Task: estimate the PET-OMat-S (machine-learned potential) result for WRuNi2 (I-4m2).
Answer: modulus of rigidity (Hill average) 100.7 GPa, Young's modulus (Voigt–Reuss–Hill average) 266.1 GPa, elastic stiffness constant C$_{11}$ 315.4 GPa, elastic stiffness constant C$_{12}$ 200.3 GPa, elastic stiffness constant C$_{13}$ 206.8 GPa and elastic stiffness constant C$_{33}$ 375.1 GPa

Task: estimate the LDA result for BaAuSeF (P4/nmm).
Answer: V/N 20.6 Å3/atom

Q: What does r2SCAN shifted to the HSE06 gap give for orthorhombic silver iridium fluoride (AgIrF$_7$) (Pnma, orthorhombic)?
A: The zero-frequency electronic refractive index is 2.25, the clamped-ion dielectric permittivity ε(∞) is 5.05, the long-wavelength birefringence is 0.661, the Δn(589 nm) is 4.861 and the photon energy at which the direct absorption coefficient reaches 1 μm⁻¹ is 1.57 eV.

Q: What does r²SCAN give for amorphous Ta0.7Y0.3O1.6N0.4 on GaN (remark: a learned potential made the glass)?
A: The mass density of the insulator is 7.121 g/cm³ and the high-frequency dielectric constant of the insulator is 4.600.